Sr2CaZn6 (space group P6/mmm) by r2SCAN meta-GGA -> bare conduction-electron plasma energy E_p 5.81 eV, minimum Drude plasma frequency over polarization directions 5.49 eV, position of the lowest plasmon resonance 10.63 eV, Q_LSP (−ε′/ε″) at 633 nm 2.1, solar absorptance at zero transmittance 25 %, light transmittance τ_v of a 10 nm layer 51 %
Ir9In7S24 (space group C2/m) by HSE06 hybrid DFT -> calculated smallest valence-to-conduction band separation at the same k-point 1.73 eV
Bi2LaO4At (space group P4/mmm) by r2SCAN shifted to the HSE06 gap + spin-orbit coupling -> n_o(589 nm) 2.72, index of refraction for c-polarized light (589 nm) 2.76
V3PtN (space group Pm-3m) by r2SCAN meta-GGA -> bulk modulus B_0 226 GPa
Si5Se6 (space group C2/m) by r2SCAN meta-GGA -> formation energy per atom 0.01 eV per atom
ZnCdO2 (space group Pc) by HSE06 hybrid DFT -> calculated energy gap 1.38 eV
B1 HfN by the RPA on formation and cohesion (on r2SCAN's orbitals) -> cohesive energy E_coh from ACFDT-RPA 7.33 eV per atom, energy of formation from the elements within the RPA -1.768 eV per atom; vs experimental value: cohesive energy 8.03 eV per atom (NaCl type), formation enthalpy -88.2 kcal/mol (B1, 298 K)
USbTe (space group P4/nmm) by r2SCAN+rVV10 (remark: metallic, and in good metals electrons carry most of the heat) -> K/μ 1.61, compressional wave velocity 3.60 km/s, transverse sound velocity 2.10 km/s, Debye sound velocity v_D 2.32 km/s, Debye temperature 226 K, κ_min 0.46 W/(m K)